First-principles data

When CoTa2F12 in P-1 is calculated with r²SCAN+U+rVV10, the cV(298 K) is 0.469 J/(g K).

When monoclinic indium tantalate is calculated with r2SCAN meta-GGA, the root mean square displacement (RMSD) of oxygen atoms along a single axis at 0 K is 5.4 pm, the root mean square displacement (RMSD) of oxygen atoms along a single axis at 300 K is 7.8 pm, the root mean square displacement (RMSD) of indium atoms along a single axis at 0 K is 3.2 pm, the root mean square displacement (RMSD) of indium atoms along a single axis at 300 K is 6.6 pm, the root mean square displacement (RMSD) of tantalum atoms along a single axis at 0 K is 2.7 pm and the root mean square displacement (RMSD) of tantalum atoms along a single axis at 300 K is 6.1 pm.

When Sc5GaS4 in I4/m is calculated with r2SCAN meta-GGA, the ε2 at 0.5 eV excluding the intraband (Drude) term is 30, the ε2 at 0.75 eV excluding the intraband (Drude) term is 18, the ε2 at 1 eV excluding the intraband (Drude) term is 10, the ε2 at 1.25 eV excluding the intraband (Drude) term is 12, the ε2 at 1.5 eV excluding the intraband (Drude) term is 15 and the ε2 at 2 eV excluding the intraband (Drude) term is 12.

When ordered Rb0.25Li0.75HgBr3 in R32 is calculated with r²SCAN+rVV10, the E_hull is 93 meV per atom, the cohesive energy is 2.28 eV per atom, the ρ is 4.85 g/cc and the spin-orbit-corrected formation energy per atom is -0.959 eV per atom.

When V8Ga4BC3 in R3m (+1.6% biaxial strain in the (0001) plane) is calculated with PET-MAD-S 1.6 (machine-learned potential), the average volume per atom is 12.2 Å3/atom.

When ordered Cd0.375Hg0.625S0.75Se0.25 in P3m1 is calculated with HISS, the theoretical minimum direct band gap is 0.776 eV.

We ran r2SCAN meta-GGA on Na2UGeO6 in P42/m and found that its theoretical direct band gap with SOC is 2.44 eV.

When hole-type charge carriers in BaCu2P2S6 in P-1 is calculated with r²SCAN+SOC, the Seebeck coefficient α for a doping density of 1e+18/cm³ at 600 K is 740 uV/K, the Seebeck coefficient α for a doping density of 1e+19/cm³ at 600 K is 542 uV/K, the Seebeck coefficient α for a doping density of 1e+20/cm³ at 600 K is 344 uV/K and the Seebeck coefficient α for a doping density of 1e+21/cm³ at 600 K is 150 uV/K.

We ran r²SCAN+rVV10 on C36H29N3O8 in P1 and found that its shortest C–H distance is 1.08 Å, its shortest C–N distance is 1.15 Å, its shortest C–O distance is 1.21 Å and its nearest-neighbour spacing d(C–C) is 1.38 Å.

We ran rVV10 on ZrSn2S4Se2 in P3m1 (ε_[11-20] = -3%, uniaxial) and found that its lowest ω_opt(Γ) (< 0 if imaginary) is 20.63 cm⁻¹.

We ran GGA-PBEsol on K3TeH in Pm-3m and found that its theoretical energy band gap is 2.96 eV.

When Pd5Se2 in C2/c is calculated with RPBE (remark: −0.27 eV on another face), the energy of sulfur adsorption with the revised Perdew–Burke–Ernzerhof (RPBE) functional is -0.51 eV.